With r²SCAN+U, we obtain for MnPaAsO6 (P-31c, no. 163) a mh* (ab plane) of 2.2 m_0 and a m*h,∥c of 28 m_0.
Calculations on bloedite (Na2Mg(SO4)2·4H2O) with r2SCAN yield a hole effective mass along the b axis of 22 m_0.
With r2SCAN, we obtain for Na4NiU3N8 (C2/m, no. 12) a hole effective mass along [100] of 2.5 m_0 and a hole effective mass along the b axis of 12 m_0.
With r²SCAN+rVV10, we obtain for NaAlPo2 (I4/mcm, no. 140) a mh* (ab plane) of 0.38 m_0 and a m*h,∥c of 1.3 m_0.
Calculations on FrEuO2 (P6_3/mmc, no. 194) with r2SCAN yield a mh* (ab plane) of 1.6 m_0.
With r²SCAN+U, we obtain for Gd2Mo2O7 (I4_1/a, no. 88) a mh* (ab plane) of 1.4 m_0 and a m*h,∥c of 4.5 m_0.
With r2SCAN, we obtain for K2FeNp3O12 (C2/m, no. 12) a hole effective mass along the b axis of 24 m_0.
Calculations on ScVCl6 (C2/c, no. 15) with r²SCAN+U+rVV10 yield a hole effective mass along the b axis of 6.2 m_0 and a valence-band hole effective mass at an angle of 6° to a of 33 m_0.
With r²SCAN+rVV10, we obtain for FrOsCl6 (C2/c, no. 15) a hole effective mass along [100] of 3.5 m_0, a hole effective mass along the b axis of 5.3 m_0 and an effective mass of holes along c* of 39 m_0.
Calculations on PrH2Cl (R-3m, no. 166) with r²SCAN+rVV10 yield a mh* (ab plane) of 0.18 m_0.
With r2SCAN, we obtain for Ac2SbH3 (C2/m, no. 12) a valence-band hole effective mass at an angle of 12° to a of 0.57 m_0, a hole effective mass along the b axis of 0.99 m_0 and an effective mass of holes at 12° to the ab-plane normal of 1.1 m_0.
With r²SCAN+U, we obtain for HfMoO4 (I41/amd) a mh* (ab plane) of 2.4 m_0 and a m*h,∥c of 1.5 m_0.
Calculations on Cu2WO4 (P-1, no. 2) with r2SCAN yield a m*h (13° off [1−10]) of 5.5 m_0, an effective mass of holes at 20° to the ab-plane normal of 11 m_0 and a m*h (28° off [110]) of 24 m_0.
Calculations on Sr2Np2N5 (Ima2, no. 46) with r2SCAN yield a hole effective mass along the b axis of 3.6 m_0 and a m*h,∥c of 8.8 m_0.
With r²SCAN+U, we obtain for MgMnCm2O6 (P2_1/c, no. 14) an effective mass of holes at 8° to the ab-plane normal of 9.0 m_0 and a valence-band hole effective mass at an angle of 8° to a of 26 m_0.
Calculations on Gd4OsCl4 (C2/c, no. 15) with r²SCAN+rVV10 yield a m*h,∥c of 0.75 m_0, a hole effective mass along [100] of 9.8 m_0 and a hole effective mass along the b axis of 11 m_0.